We ran r2SCAN meta-GGA on monoclinic Zr14N19 [C2/m, No. 12] and found that its conventional cell volume is 1766 Å³ and its number of formula units Z is 4.

When trigonal ordered In0.5Ga0.5Sb [P3m1, No. 156] is calculated with GGA-PBEsol, the conventional cell volume (4 atoms) is 126.3 Å³.

When Y5Pa2O12 [C2/m] is calculated with r2SCAN meta-GGA, the conventional cell volume is 568.1 Å³ and the number of formula units Z is 2.

When InPS4 [I-4] is calculated with PET-OMAD-S+D3(BJ) (machine-learned potential), the conventional cell volume (12 atoms) is 265.3 Å³.

When monoclinic Ag2HgCl2Br2 [C2, No. 5] is calculated with Hartree-Fock (remark: doubtful: it relaxed to a cell whose proportions differ from the given one's by over 8%), the conventional cell volume is 556.0 Å³, the number of formula units Z is 2 and the volume per atom is 39.72 Å³.

We ran PET-MAD-S 1.6 (machine-learned potential) on Hf3ZrC2 [R-3m] and found that its conventional cell volume (hexagonal axes, 36 atoms) is 599.7 Å³.

When tetragonal Ba2PaS6 [I-4m2, No. 119] is calculated with r2SCAN meta-GGA, the conventional cell volume is 470.0 Å³, the number of atoms in the cell is 18 and the volume per atom is 26.11 Å³.

When Remeika phase Gd3Co4Sn13 is calculated with r2SCAN meta-GGA, the conventional cell volume (Z = 2) is 861.6 Å³.

When BaSrCdB2O6 [Cm] is calculated with SevenNet-0 (machine-learned potential), the conventional cell volume is 299.3 Å³ and the number of atoms in the cell is 22.

We ran r2SCAN meta-GGA on cubic Hf3ZrC4 [Pm-3m, No. 221] and found that its conventional cell volume is 101.1 Å³, its number of formula units Z is 1 and its volume per atom is 12.64 Å³.

When NbMoN [Pmn21] is calculated with r2SCAN meta-GGA, the conventional cell volume is 76.58 Å³, the number of atoms in the cell is 6 and the volume per atom is 12.76 Å³.

When infinite-layer SrCuO2 [P4/mmm, No. 123] is calculated with GGA-PBEsol, the conventional cell volume (4 atoms) is 51.69 Å³.

We ran GGA-PBEsol on monoclinic Ga2V2O7 [C2/m, No. 12] and found that its conventional cell volume is 253.9 Å³, its number of atoms in the cell is 22 and its volume per atom is 11.54 Å³.

We ran r2SCAN+rVV10 on orthorhombic CoFeS2 [Pccm, No. 49] and found that its conventional cell volume is 140.6 Å³ and its number of atoms in the cell is 8.

We ran MACE-MPA-0 (machine-learned potential) on cubic HfAgZn2 [Fm-3m, No. 225] and found that its conventional cell volume (Z = 4) is 268.6 Å³ and its volume per atom is 16.79 Å³.

When hemimorphite (Zn4Si2O7(OH)2·H2O) is calculated with r2SCAN+rVV10, the conventional cell volume is 454.8 Å³ and the number of formula units Z is 2.

We ran GGA-PBEsol on rhombohedral ordered In0.5Ga0.5P [R-3m, No. 166] and found that its conventional cell volume (hexagonal axes) is 220.2 Å³ and its number of atoms in the cell is 12.

When monoclinic Sr3Mg2As4 [C2/m, No. 12] is calculated with PET-OMat-S (machine-learned potential), the conventional cell volume is 485.6 Å³ and the number of formula units Z is 2.

When monoclinic Pb2Sn2Se3Te [Cm, No. 8] is calculated with DFT-LDA, the conventional cell volume is 441.1 Å³ and the number of atoms in the cell is 16.

When monoclinic Li4YTaO6 [C2, No. 5] is calculated with GGA-PBEsol, the conventional cell volume is 243.1 Å³ and the number of formula units Z is 2.

We ran GFN1-xTB (tight binding) on monoclinic Ga6AlN2As5 [Cm, No. 8] and found that its conventional cell volume is 559.6 Å³, its number of atoms in the cell is 28 and its volume per atom is 19.98 Å³.

When KNbN2 [I-42d] is calculated with B3LYP, the conventional cell volume is 301.8 Å³ and the number of atoms in the cell is 16.

We ran PET-OMAD-S (machine-learned potential) on YNbV5Sn6 [Cmm2] and found that its conventional cell volume is 480.2 Å³ and its number of formula units Z is 2.

We ran r2SCAN+D3 on rhombohedral NaSbTe2 [R-3m, No. 166] and found that its conventional cell volume (hexagonal axes, 12 atoms) is 369.7 Å³.

We ran r2SCAN meta-GGA on tetragonal CeAuGeH [P4/nmm, No. 129] and found that its conventional cell volume is 137.5 Å³, its number of atoms in the cell is 8 and its volume per atom is 17.19 Å³.

When trigonal BeCd2Te3 [P3m1, No. 156] is calculated with PET-OMat-S (machine-learned potential), the conventional cell volume (6 atoms) is 189.6 Å³ and the volume per atom is 31.61 Å³.

We ran r2SCAN meta-GGA on NaMgI3 [R-3] and found that its conventional cell volume (hexagonal axes, 30 atoms) is 1062 Å³ and its volume per atom is 35.39 Å³.

When tetragonal TaSiP [P4/nmm, No. 129] is calculated with r2SCAN meta-GGA, the conventional cell volume (Z = 2) is 90.48 Å³ and the volume per atom is 15.08 Å³.

When Hf2PS2Cl [Pm] is calculated with SevenNet-l3i5+D3(BJ) (machine-learned potential), the conventional cell volume is 132.2 Å³ and the number of atoms in the cell is 6.

We ran GGA-PBEsol on LuInGa2N4 [P3m1] and found that its conventional cell volume is 109.0 Å³ and its number of formula units Z is 1.

We ran r2SCAN meta-GGA on Ga5AlN2Sb4 [P3m1] and found that its conventional cell volume is 275.5 Å³ and its number of formula units Z is 1.

We ran SCAN on B2 PtAl [Pm-3m, No. 221] and found that its conventional cell volume is 27.85 Å³ and its number of atoms in the cell is 2.